Simulation summary

We ran DFT-r2SCAN on ScW$_4$B [Cmcm] and found that its unit-cell volume is 355.0 Å³ and its number of atoms in the cell is 24. When B2 NiAl [Pm-3m] is calculated with DFT-PBE, the unit-cell volume is 24.23 Å³ and the number of atoms in the cell is 2. We ran DFT-r2SCAN on Pt$_2$TiAl [C2/m] and found that its unit-cell volume (16 atoms) is 239.8 Å³. When Y6Cu6In2Ge [C2/m] is calculated with DFT-PBEsol, the unit-cell volume (30 atoms) is 600.7 Å³. We ran SG4 on Mg$_3$Hg$_3$Se$_5$Te [P3m1] and found that its unit-cell volume (Z = 1) is 341.5 Å³. When tantalum phosphide [P6$_3$/mmc] is calculated with PET-OMAD-S (machine-learned potential), the unit-cell volume (Z = 2) is 75.42 Å³ and the volume per atom is 18.86 Å³. When Ni$_3$Cu [Pmmn] is calculated with EAM (force field), the unit-cell volume is 90.06 Å³ and the number of formula units Z is 2. We ran DFT-PBE on Cr$_3$FeSi$_4$ [R3] and found that its unit-cell volume (hexagonal axes, 24 atoms) is 285.5 Å³. When LiScSnF$_6$ [P312] is calculated with DFT-r2SCAN, the unit-cell volume (9 atoms) is 125.7 Å³. We ran r2SCAN+rVV10 on K2Y2NpS6 [C2/m] and found that its unit-cell volume is 612.0 Å³ and its number of atoms in the cell is 22. We ran DFT-PBEsol on KScTe2 [P63/mmc] and found that its unit-cell volume (Z = 2) is 251.3 Å³. We ran vdW-DF3-opt2 on sodium triborate [P2$_1$/c] and found that its unit-cell volume (108 atoms) is 1192 Å³. When Sr$_3$Pt$_2$Sn$_3$ [Cmcm] is calculated with DFT-r2SCAN, the unit-cell volume (Z = 4) is 874.2 Å³ and the volume per atom is 27.32 Å³. We ran DFT-r2SCAN on Cu$_4$TiSe$_4$ [I$\bar{4}$2m] and found that its unit-cell volume (Z = 2) is 355.0 Å³ and its volume per atom is 19.72 Å³. When CaSb2Te4 [R-3m] is calculated with HSE06+D3, the unit-cell volume (hexagonal axes, 21 atoms) is 642.2 Å³. We ran DFT-HSE06 on Ti$_2$Pt$_3$ [Cmcm] and found that its unit-cell volume is 309.4 Å³ and its number of atoms in the cell is 20. When Ca$_4$TeSe$_3$ [R$\bar{3}$m] is calculated with optB88-vdW, the unit-cell volume (hexagonal axes, 24 atoms) is 663.9 Å³. When cadmium stannate [C2/m] is calculated with DFT (LDA), the unit-cell volume (Z = 2) is 180.3 Å³. When monoclinic copper(II) fluoride is calculated with DFT-r2SCAN, the unit-cell volume (Z = 2) is 68.88 Å³. When BaTi$_2$SnO$_6$ [R3m] is calculated with DFT-r2SCAN, the unit-cell volume (hexagonal axes, 30 atoms) is 386.1 Å³. We ran DFT-r2SCAN on LiScNiSi [F$\bar{4}$3m] and found that its unit-cell volume (16 atoms) is 209.4 Å³. We ran DFT-r2SCAN on NbPd$_6$Zn [P4/mmm] and found that its unit-cell volume is 119.3 Å³, its number of atoms in the cell is 8 and its volume per atom is 14.91 Å³. We ran PET-OMAD-S (machine-learned potential) on Hf$_2$Ta$_3$Pt [R$\bar{3}$m] and found that its unit-cell volume (hexagonal axes, Z = 3) is 337.2 Å³. When CaVO$_3$ [P4mm] is calculated with DFT-HSE06, the unit-cell volume is 61.30 Å³ and the number of formula units Z is 1.